First-principles data

SrCd$_{3}$O$_{4}$ (Imm2) / DFT (r2SCAN) / κ$_{L}$ along a at 300 K (BTE, r2SCAN) 3.86 W m⁻¹ K⁻¹ / lattice contribution to the thermal conductivity along b at 300 K (Boltzmann transport, r2SCAN meta-GGA) 8.39 W m⁻¹ K⁻¹ / c-axis κ$_{lat}$ at 300 K from first-principles Boltzmann transport (r²SCAN) 3.43 W m⁻¹ K⁻¹ / phonon mean free path at 50% cumulative lattice thermal conductivity at 300 K (BTE, r2SCAN) 33.5 nm / κ$_{L}$ (avg., isotopically pure, 300 K, r2SCAN-BTE) 5.26 W m⁻¹ K⁻¹ / four-phonon contribution to the total scattering rate of heat-carrying phonons at 300 K (BTE, r2SCAN) 13.5 %
Dy$_{5}$Ru$_{2}$Te$_{2}$ (Cmce) / DFT (r2SCAN) (remark: without scattering by electrons; metallic, and in good metals electrons carry most of the heat; the lattice part leaves out scattering by electrons, so may be too high) / κ$_{L}$ along a at 300 K (BTE, r2SCAN) 0.48 W m⁻¹ K⁻¹ / lattice contribution to the thermal conductivity along b at 300 K (Boltzmann transport, r2SCAN meta-GGA) 0.60 W m⁻¹ K⁻¹ / c-axis κ$_{lat}$ at 300 K from first-principles Boltzmann transport (r²SCAN) 0.62 W m⁻¹ K⁻¹ / κ$_{L}$ (avg., isotopically pure, 300 K, r2SCAN-BTE) 0.57 W m⁻¹ K⁻¹ / lattice thermal conductivity along the most conductive direction at 300 K (BTE, r2SCAN) 0.62 W m⁻¹ K⁻¹
ZnGa$_{2}$GeN$_{4}$ (I$\bar{4}$2m) / DFT (r2SCAN) / κ$_{L}$ along a at 300 K (BTE, r2SCAN) 84.71 W m⁻¹ K⁻¹ / lattice contribution to the thermal conductivity along b at 300 K (Boltzmann transport, r2SCAN meta-GGA) 84.71 W m⁻¹ K⁻¹ / c-axis κ$_{lat}$ at 300 K from first-principles Boltzmann transport (r²SCAN) 88.58 W m⁻¹ K⁻¹ / phonon mean free path at 50% cumulative lattice thermal conductivity at 300 K (BTE, r2SCAN) 330.3 nm / κ$_{L}$ (avg., isotopically pure, 300 K, r2SCAN-BTE) 95.37 W m⁻¹ K⁻¹ / four-phonon contribution to the total scattering rate of heat-carrying phonons at 300 K (BTE, r2SCAN) 3.3 %
ordered CuBTe$_{1.5}$Se$_{0.5}$ (C2) / DFT (r2SCAN) / κ$_{L}$ along a at 300 K (BTE, r2SCAN) 8.88 W m⁻¹ K⁻¹ / lattice contribution to the thermal conductivity along b at 300 K (Boltzmann transport, r2SCAN meta-GGA) 7.97 W m⁻¹ K⁻¹ / c-axis κ$_{lat}$ at 300 K from first-principles Boltzmann transport (r²SCAN) 8.89 W m⁻¹ K⁻¹ / phonon mean free path at 50% cumulative lattice thermal conductivity at 300 K (BTE, r2SCAN) 118.9 nm / κ$_{L}$ (avg., isotopically pure, 300 K, r2SCAN-BTE) 8.89 W m⁻¹ K⁻¹ / four-phonon contribution to the total scattering rate of heat-carrying phonons at 300 K (BTE, r2SCAN) 6.5 %